Computed values

Calculations on tantalum niobium carbide (TaNb2C) (Cmmm) with DFT-PBEsol yield a unit cell volume of 119.0 Å³ and a number of atoms in the cell of 8.

With PET-OMAD-S (machine-learned potential), we obtain for NbWCN (P3m1) a unit cell volume of 127.7 Å³ and a number of atoms in the cell of 12.

With DFT-PBE, we obtain for tin zirconium germanide (Sn4ZrGe3) (P3m1) a unit cell volume of 250.5 Å³, a number of formula units Z of 1 and a volume per atom of 31.31 Å³.

With SevenNet-0 (machine-learned potential), we obtain for Au3NbTe4 (Imm2) a unit cell volume (Z = 4) of 962.0 Å³.

Calculations on LaB2C4 (Pmma) with DFT (r2SCAN) yield a unit cell volume (14 atoms) of 160.9 Å³.

Calculations on Ti3WSi2Ge2 (Pmmm) with MACE-MPA-0 (machine-learned potential) yield a unit cell volume (Z = 1) of 122.8 Å³ and a volume per atom of 15.35 Å³.

With DFT (r2SCAN), we obtain for tantalum niobium vanadium carbide (TaNb3V2C6) (C2/m) a unit cell volume of 252.4 Å³, a number of formula units Z of 2 and a volume per atom of 10.52 Å³.

With DFT (r2SCAN), we obtain for Ca2PbSnSi2O10 (P21/c) a unit cell volume of 403.8 Å³, a number of atoms in the cell of 32 and a volume per atom of 12.62 Å³.

Calculations on potassium calcium bromide (Cmcm) with r2SCAN+rVV10 yield a unit cell volume of 627.8 Å³, a number of atoms in the cell of 20 and a volume per atom of 31.39 Å³.

With DFT (r2SCAN), we obtain for the Rh-Co-Pt compound Rh2Co4Pt (R3m) a unit cell volume (hexagonal axes, 21 atoms) of 265.3 Å³.

Calculations on C12H14N4 (P-1) with r2SCAN+rVV10 yield a unit cell volume of 235.5 Å³, a number of atoms in the cell of 30 and a volume per atom of 7.850 Å³.

With r2SCAN+rVV10, we obtain for K6CaCl8 (Fm-3m) a unit cell volume of 1908 Å³, a number of formula units Z of 4 and a volume per atom of 31.80 Å³.

With PBE+D3(BJ), we obtain for palladium titanium molybdenum selenide (PdTiMoSe6) (Cm) a unit cell volume (Z = 2) of 362.0 Å³.

Calculations on wurtzite InN (P63mc) with DFT-PBEsol yield a unit cell volume of 61.90 Å³, a number of atoms in the cell of 4 and a volume per atom of 15.48 Å³.

Calculations on TiNb (Pm-3m) with DFT-PBE yield a unit cell volume of 34.74 Å³ and a number of atoms in the cell of 2.

Calculations on CrP2O7 (P2_1) with r2SCAN+U yield a unit cell volume (20 atoms) of 247.2 Å³.

Calculations on the Hf-Pd-Cu-Sn compound HfPdCuSn (F-43m) with hybrid DFT (HSE06) yield a unit cell volume of 273.3 Å³ and a number of formula units Z of 4.

Calculations on GaAgSSe (Pm) with PBE+D3(BJ) yield a unit cell volume of 151.4 Å³ and a number of atoms in the cell of 8.

With PBEsol+D3, we obtain for ilmenite zinc metastannate a unit cell volume (hexagonal axes, 30 atoms) of 342.6 Å³.

With DFT-PBEsol, we obtain for ordered K0.5Na0.5O4I (R-3m) a unit cell volume (hexagonal axes, 36 atoms) of 613.0 Å³ and a volume per atom of 17.03 Å³.

Calculations on the Cr-Fe-Ru compound CrFe2Ru (I4/mmm) with MACE-MPA-0 (machine-learned potential) yield a unit cell volume (Z = 2) of 95.13 Å³ and a volume per atom of 11.89 Å³.

Calculations on the Li-Tb-Ni-Sn compound LiTbNiSn (F-43m) with DFT-PBEsol yield a unit cell volume of 271.4 Å³ and a number of atoms in the cell of 16.

Calculations on calcium scandium oxide (Ca2Sc2O5) (P4/mmm) with DFT-PBEsol yield a unit cell volume of 119.9 Å³, a number of formula units Z of 1 and a volume per atom of 13.32 Å³.

With DFT (r2SCAN), we obtain for titanium monoxide (P-62m) a unit cell volume of 61.56 Å³ and a number of atoms in the cell of 6.

Calculations on the Ca-Pd-Au compound CaPd3Au2 (Cmmm) with MS-PBEl yield a unit cell volume of 225.6 Å³ and a number of formula units Z of 2.

With DFT (r2SCAN), we obtain for calcium hafnium oxide (CaHf4O9) (I-4) a unit cell volume (Z = 2) of 331.2 Å³.

With DFT (r2SCAN), we obtain for the V-Cr-Mo compound V8CrMo3 (C2/m) a unit cell volume (Z = 2) of 327.8 Å³ and a volume per atom of 13.66 Å³.

With r2SCAN+rVV10, we obtain for bismuth indium selenide (Bi2InSe4) (R-3m) a unit cell volume (hexagonal axes) of 581.3 Å³ and a number of formula units Z of 3.

With PBE+U, we obtain for O3-VLiO2 a unit cell volume (hexagonal axes) of 110.9 Å³ and a number of atoms in the cell of 12.

With MACE-MPA-0 (machine-learned potential), we obtain for tungsten diboride (Cmmm) a unit cell volume of 52.52 Å³, a number of atoms in the cell of 6 and a volume per atom of 8.754 Å³.

With r2SCAN+rVV10, we obtain for ordered Cs2Rb0.5Na0.5Sb (P-6m2) a unit cell volume (8 atoms) of 385.4 Å³.

With DFT-PBEsol, we obtain for potassium sodium lanthanum fluoride (K2NaLaF6) (P4/mcc) a unit cell volume of 359.5 Å³, a number of atoms in the cell of 20 and a volume per atom of 17.98 Å³.